DFT results

1. rhombohedral Sb [R-3m], at 1.5 GPa: PBEsol unit-cell parameter a 4.290 Å, length of lattice vector c 10.86 Å, ρ 7.008 g/cc, mean NN distance 2.915 Å, shortest bond length from Sb to its first coordination sphere 2.915 Å, maximum first-shell Sb–neighbour separation r_max 3.236 Å [measured: Sb (A7, R-3m) at ambient pressure: a = 4.307, c = 11.273 Å (299 K); Sb (antimony, A7 (arsenic type), R-3m) at ambient pressure: density = 6.7 g/cm³]
2. BaSc2Cu7(0001) surface [#166]: r2SCAN specific surface energy 0.7 J/m²
3. AgF2 [Pbca]: HSE06 largest atom-resolved magnetic moment 0.59 μ_B, μ_0M 0.00 T, energetic preference for ferromagnetism over the lowest-lying alternative ordering -45 meV per magnetic atom [measured: ordered moment = 0.66 μB (orthorhombic, for Ag, 4.2 K)]
4. Mo2BC [Cmcm]: time-dependent r2SCAN main peak position of the TDDFT energy-loss function 26.7 eV
5. Zn–P in Ga30In6N36: HSE06 with charge correction, and PBE+U band edges corrected to HSE06 trap energy E_T − E_V 0.9268 eV
6. rutile MgF2 [P42/mnm]: PET-OMAD-S (machine-learned potential) wavenumber of the lowest-lying optical phonon at the Brillouin zone centre (negative if imaginary) -31.90 cm^-1
7. Sc6Co2Sn [Immm]: PBE ρ 4.59 g/cc, decomposition energy ΔE_d (compound minus competing phases) -16 meV/atom, cohesive energy (E_coh) 4.62 eV atom⁻¹, density of states at the Fermi level 0.67 per eV per atom
8. LiBiCr2O8 [I-4]: HSE06 calculated smallest valence-to-conduction band separation at the same k-point 2.92 eV
9. LaLu5Pd4 [#123]: r2SCAN magnetic moment 0.0 μ_B/atom
10. zinc-blende aluminum arsenide, uniaxial [110] strain of -3%: SevenNet-l3i5 (machine-learned potential) strain energy 5.741 meV/atom, applied uniaxial stress (σ > 0 for tension) -2.592 GPa
11. lithium cyanamide (Li2CN2) [#136]: r2SCAN ρ 1.67 g/cc, decomposition energy ΔE_d (compound minus competing phases) 36 meV/atom, cohesive energy (E_coh) 4.80 eV atom⁻¹ [measured: Li2CN2 (tetragonal, I4/mmm): density = 1.51 g/cm³]
12. Sc2SbS3I3 [P21/m]: r2SCAN+D4 magnetic moment 0.0 μ_B/atom